kesterite Ag2ZnGeS4 by r²SCAN → highest polar longitudinal frequency 396 cm-1
K4Al3Si3O12Cl sodalite by r²SCAN → highest polar longitudinal frequency 1086 cm-1
monoclinic CrH2P3O10·2H2O [P2/c] by r2SCAN+U+rVV10 and HSE06 → highest polar longitudinal frequency 3754 cm-1
orthorhombic PbMnO(BO3) [Pnma] by r2SCAN+U and HSE06 → highest polar longitudinal frequency 1342 cm-1
monoclinic (H3O)2ZrF6 [C2/c] by r2SCAN and r2SCAN+rVV10 → highest polar longitudinal frequency 3122 cm-1
Rb2PtTe2 [Immm] by r2SCAN and r2SCAN+rVV10 → highest polar longitudinal frequency 185 cm-1
monoclinic Y2MgRhO6 [P21/c] by PBEsol+U → highest polar longitudinal frequency 663 cm-1
cubic NbPtGa [F-43m] by r²SCAN → highest polar longitudinal frequency 240 cm-1
trigonal BiCoSeO6 [P-31c] by r2SCAN+U → highest polar longitudinal frequency 716 cm-1
triclinic CaSc2MoO6 [P1] by r2SCAN+U and HSE06 → highest polar longitudinal frequency 736 cm-1
monoclinic MnGa2F6 [C2/c] by r2SCAN+U and HSE06 → highest polar longitudinal frequency 634 cm-1
monoclinic CaGa2O4 [P21/c] by r²SCAN → highest polar longitudinal frequency 786 cm-1